r2SCAN predicts that LaIr2As2 (P4/nmm) has a second-order elastic constant C11 of 235 GPa, a second-order elastic constant C12 of 118 GPa, a second-order elastic constant C13 of 130 GPa, a second-order elastic constant C33 of 250 GPa, a second-order elastic constant C44 of 75.1 GPa and a second-order elastic constant C66 of 70.8 GPa.

r2SCAN gives RbK2PtO2 (Pnnm) a magnitude of CQ(K) of 5.09 MHz, a K NQR frequency ν_NQR (highest line) of 2.55 MHz, an electric field gradient Vzz at O of -8.70 ×10²¹ V/m², an EFG asymmetry (O) of 0.05, a magnitude of CQ(O) of 5.39 MHz and an O NQR frequency ν_NQR (highest line) of 1.62 MHz.